Calculated properties

K4MgF5 (space group I4/m); r²SCAN; average volume per atom 19.7 Å^3/atom
ZnHfN2 (space group P3m1); r²SCAN; average volume per atom 12.1 Å^3/atom